CdAs2(100) (I4122) on a GaAs(111)B (F-43m) substrate by r2SCAN+rVV10 with HSE06 band edges -> valence offset (film less substrate) -0.385 eV, conduction offset (film less substrate) -0.781 eV
BaYAlS4 in P21/m by r2SCAN+rVV10 -> energy above hull 51 meV/atom, cohesive energy 5.30 eV/atom, density 3.70 g/cm³